Calculated properties

crystal & symmetry & theory & remark & result \\
\hline
MgAu2Al & P4/mmm & r2SCAN meta-GGA & - & unit cell volume 66.56 Å³; number of formula units Z 1; volume per atom 16.64 Å³ \\
ilmenite-type ZnGeO3 & R-3 & SevenNet-0 (machine-learned potential) & - & unit-cell volume (hexagonal axes, 30 atoms) 310.5 Å³ \\
Cs2MgSn3Se8 & P212121 & r2SCAN meta-GGA & - & unit cell volume 1966 Å³; number of atoms in the cell 56 \\
TiCCl₄F₄ & #2 & r²SCAN+rVV10 & - & unit cell volume 394.2 Å³; number of atoms in the cell 20 \\
Pd₇In₃ & #12 & r2SCAN meta-GGA & - & cell volume 325.6 Å³; number of formula units Z 2 \\
MnFe₂Pt & #139 & MACE-MPA-0 (machine-learned potential) & not the ground state; doubtful: it relaxed to a cell whose proportions differ from the given one's by over 8% & unit cell volume (Z = 2) 104.1 Å³ \\
BaSi2 & P4332 & PBEsol+D3(BJ)-ATM+SOC & - & volume of the unit cell 285.0 Å³; number of atoms in the cell 12; volume per atom 23.75 Å³ \\
Mg₂SeTe & #160 & AM05 & - & volume of the unit cell (hexagonal axes) 359.9 Å³; number of formula units Z 3 \\
Cd₃ZnTe₄ & #8 & r2SCAN meta-GGA & - & unit cell volume 536.5 Å³; number of formula units Z 2 \\
thorium oxysulfide & #129 & r2SCAN meta-GGA & - & unit-cell volume 107.1 Å³; number of atoms in the cell 6 \\
PtSeTe & #156 & DFT (PBEsol) & - & conventional cell volume (3 atoms) 65.50 Å³ \\
LuYAl₂O₆ & #123 & MACE-MPA-0 (machine-learned potential) & - & cell volume V (10 atoms) 100.0 Å³ \\
Sc₆NiIn₂ & #189 & r2SCAN meta-GGA & - & conventional cell volume (9 atoms) 199.7 Å³ \\
PdSn₄ & #68 & PET-OMat-S (machine-learned potential) & - & cell volume 498.2 Å³; number of formula units Z 4; volume per atom 24.91 Å³ \\
Ga₃Al₂P₄As & #160 & DFT (PBEsol) & - & volume of the unit cell (hexagonal axes) 622.1 Å³; number of formula units Z 3 \\
MgPb & #51 & EAM (force field) & doubtful: it relaxed to a cell whose proportions differ from the given one's by over 8% & volume of the unit cell (4 atoms) 102.7 Å³; volume per atom 25.68 Å³ \\